First-principles data

Crystal & Space group & Case & Theory & Remark & Result \\
\hline
Ga₃SiCN₃ & Pm, No. 6 & - & DFT (r2SCAN) & - & electron effective mass m* along a direction tilted 23° from the reciprocal axis a* 0.23 m_e; b-axis electron effective mass 0.28 m_e; conduction-band effective mass at 23° from the c axis 0.28 m_e \\
P2TeSe6 & R3 & - & hybrid DFT (HSE06) & - & high-frequency dielectric constant 9.82; RI 3.13; birefringence 0.772; sub-gap reflectivity R 0.267; electronic polarisability 43.0 Å³ per formula unit \\
GaRhTi₂ & P4/mmm, No. 123 & - & DFT (r2SCAN) & - & n(Ga 4p) per atom summed over filled states 2.6; gallium 4p band centre (filled states only, Fermi level at zero) -3.09 eV \\
AgSr₂O₄ & I4/mmm, No. 139 & - & DFT (PBEsol) & - & ΔHf -1.68 eV atom⁻¹ \\
C8H11BF4N6O2 & P-1 & - & r2SCAN+rVV10 & - & zz component of the B electric-field-gradient tensor in its principal axis system 0.161 ×10²¹ V/m²; quadrupole asymmetry parameter for boron 0.82; B quadrupolar coupling constant CQ (absolute value) 0.158 MHz; position of the highest-frequency peak in the boron NQR spectrum 0.087 MHz \\
InSrIO₆ & P3̄1c, No. 163 & - & DFT (r2SCAN) & - & n(In 5s) per atom summed over filled states 0.5; occupied In 5s band center relative to the valence band maximum -4.79 eV; n(In 5p) per atom summed over filled states 0.7; occupied In 5p band center relative to the valence band maximum -3.19 eV; n(I 5p) per atom summed over filled states 1.4; occupied I 5p band center relative to the valence band maximum -5.63 eV \\
AgMnO₄ (silver(I) permanganate) & P2₁/c, No. 14 & C incorporated on the O sublattice, site 4e at 0.2 0.65 0.09, in equilibrium with the phases into which the crystal would decompose & r2SCAN with HSE06 band edges & - & formation energy in the +2 charge state with the Fermi level at the valence band maximum 6.53 eV; formation energy in the +1 charge state with the Fermi level at the valence band maximum 6.90 eV; formation energy in the 0 charge state with the Fermi level at the valence band maximum 7.92 eV \\
Al₃Rh₂Sr₂ & C2/m, No. 12 & - & DFT (r2SCAN) & metallic, and in good metals electrons carry most of the heat & Pugh's ductility index (B/G) 1.98; longitudinal acoustic velocity 4.83 km s⁻¹; shear wave velocity 2.65 km s⁻¹; mean sound speed 2.96 km s⁻¹; Debye temperature (ΘD) 315 K; κph,min 0.72 W/(m·K) \\
GaTiV3Se8 & R3m & - & r2SCAN + SOC & - & titanium orbital moment m_orb for S ∥ c -0.005 Bohr magnetons; vanadium orbital moment m_orb for S ∥ c -0.021 Bohr magnetons; m_orb(Ti) for M ∥ a -0.004 Bohr magnetons; m_orb(V) for M ∥ a -0.014 Bohr magnetons \\
Ga3AlSb2As2 & P-4m2 & - & r2SCAN+rVV10 & - & ΔHf -0.34 eV atom⁻¹ \\
LaIrSi-type PtBaAs & - & - & HSE06 + SOC & - & ratio of electrical conductivity to relaxation time at 300 K without doping 40 ×10¹⁸ per Ω m s; ratio of electrical conductivity to relaxation time at 600 K without doping 44 ×10¹⁸ per Ω m s; ratio of electrical conductivity to relaxation time at 900 K without doping 49 ×10¹⁸ per Ω m s \\
CrRh2Te4 & C2/m & (001) surface, ending in Te over Rh & DFT (r2SCAN) & - & surface energy 0.83 J/m^2 \\